[BEEF-vdW] TaNbCo4Ga2 in P4/mmm: density of states within about 0.4 eV of the Fermi level = 0.418 states/eV per atom, spin polarisation near the Fermi level = 24.22 %, largest spin moment on one atom = 1.007 μB
[r2SCAN] tetragonal CuRu₄Nb₃ in I4/mmm, No. 139, neutral vacant niobium site (8-fold site), 32-atom cell: density of states within about 0.4 eV of the Fermi level = 0.517 states/eV per atom
[HSE06] Mn6IrCo in P-6m2, neutral Mn vacancy (site 2 of 2), 24-atom cell: density of states within about 0.4 eV of the Fermi level = 0.728 states/eV per atom
[mBEEF] monoclinic Ga₂V₆CN in C2/m, No. 12: density of states within about 0.4 eV of the Fermi level = 0.686 states/eV per atom
[LDA (VWN)] tetragonal GaPd₅Y in P4/mmm, No. 123: density of states within about 0.4 eV of the Fermi level = 0.465 states/eV per atom
[MS-PBEl] trigonal IrGe₄ in P3₁21, No. 152, scandium replacing iridium, 16.7% Sc: density of states within about 0.4 eV of the Fermi level = 0.313 states/eV per atom
[rev-vdW-DF2] rock-salt titanium(IV) carbide in Fm-3m, No. 225, rhenium replacing titanium, 12.5% Re: density of states within about 0.4 eV of the Fermi level = 0.344 states/eV per atom
[r2SCAN+D3(BJ)-ATM] titanium(III) nitride, silicon replacing titanium, 1 in 27: density of states within about 0.4 eV of the Fermi level = 0.387 states/eV per atom
[PBEsol] orthorhombic PbRhHf in Pnma, No. 62, -0.75% uniaxial strain along [100]: density of states within about 0.4 eV of the Fermi level = 0.557 states/eV per atom, energy relative to the unstrained cell = 0.340 meV/atom, uniaxial stress, positive in tension = -0.457 GPa
[r2SCAN] hexagonal Ga₂SbAs in P-6m2, No. 187, on the lattice of Al2SbAs: density of states within about 0.4 eV of the Fermi level = 0.383 states/eV per atom
[PBEsol] monoclinic La₆SbBi₅ in C2/m, No. 12: density of states within about 0.4 eV of the Fermi level = 0.214 states/eV per atom
[TM] Ti2VSn in P42/mmc: density of states within about 0.4 eV of the Fermi level = 1.255 states/eV per atom, spin polarisation near the Fermi level = 0.04 %, largest spin moment on one atom = 1.489 μB
[HSE06] tetragonal GaIr₄La₂As₃ in P-4m2, No. 115: density of states within about 0.4 eV of the Fermi level = 0.395 states/eV per atom
[AM05] Pt2PdAl in P4/mbm: density of states within about 0.4 eV of the Fermi level = 0.645 states/eV per atom
[PBEsol] tetragonal SnZn₂AuSr in I4mm, No. 107: density of states within about 0.4 eV of the Fermi level = 0.375 states/eV per atom
[r2SCAN] monoclinic NbZrSe₃Te in Pm, No. 6: density of states within about 0.4 eV of the Fermi level = 0.492 states/eV per atom
[r2SCAN+rVV10] tetragonal W₂Ca₃O₇ in I4/mmm, No. 139: density of states within about 0.4 eV of the Fermi level = 0.344 states/eV per atom
[r2SCAN] tetragonal Pt₃Ge in I4/mcm, No. 140, at 9 GPa (remark: doubtful: the average over energy may be far from the value at the Fermi level itself, and can even change the other way): density of states within about 0.4 eV of the Fermi level = 0.332 states/eV per atom
[LAK] tetragonal Ru₂CaP₂ in I4/mmm, No. 139: density of states within about 0.4 eV of the Fermi level = 0.292 states/eV per atom
[r2SCAN+SOC] hexagonal PtZrSi in P6₃mc, No. 186, neutral vacant platinum site, 36-atom cell: density of states within about 0.4 eV of the Fermi level = 0.244 states/eV per atom
[LDA] Ge7Si3C4 in Cm, neutral Ge vacancy (site 3 of 7), 42-atom cell: density of states within about 0.4 eV of the Fermi level = 0.221 states/eV per atom
[r2SCAN] cubic InCuNi₄ in F-43m, No. 216, neutral hydrogen interstitial, 24-atom cell (remark: not the ground state; doubtful): density of states within about 0.4 eV of the Fermi level = 0.897 states/eV per atom
[WC] PtPb2 in I4/mcm, Bi substituting for Pb, 1 in 16: density of states within about 0.4 eV of the Fermi level = 0.486 states/eV per atom
[WC] trigonal Y₃AsTe₂ in P-3m1, No. 164: density of states within about 0.4 eV of the Fermi level = 0.490 states/eV per atom
[OFR2] hexagonal AlTi₂N in P6₃/mmc, No. 194: density of states within about 0.4 eV of the Fermi level = 0.439 states/eV per atom
[HSE06] NpZn3 in Pm-3m (remark: not the ground state): density of states within about 0.4 eV of the Fermi level = 0.907 states/eV per atom, largest spin moment on one atom = 3.617 μB
[TM] orthorhombic Y₄O₃ in Fmmm, No. 69: density of states within about 0.4 eV of the Fermi level = 0.579 states/eV per atom
[r2SCAN] hexagonal Bi₂MnSc₆ in P-62m, No. 189: density of states within about 0.4 eV of the Fermi level = 0.706 states/eV per atom
[MS0] Mg3Gd in Fm-3m, neutral Gd vacancy, 32-atom cell (remark: not the ground state; doubtful): density of states within about 0.4 eV of the Fermi level = 0.453 states/eV per atom, spin polarisation near the Fermi level = -2.79 %, net spin moment of the cell = 37.53 μB, largest spin moment on one atom = 7.240 μB
[r2SCAN] MoMnAs in P4/nmm: density of states within about 0.4 eV of the Fermi level = 0.472 states/eV per atom, energy relative to the F-43m order = 322.9 meV/atom
[HISS] tetragonal ZnPd₂Mg in I4/mmm, No. 139, neutral magnesium-on-zinc antisite, 32-atom cell: density of states within about 0.4 eV of the Fermi level = 0.207 states/eV per atom
[LDA] γ-titanium monoaluminide in P4/mmm, No. 123, yttrium replacing titanium, 1 in 16: density of states within about 0.4 eV of the Fermi level = 0.910 states/eV per atom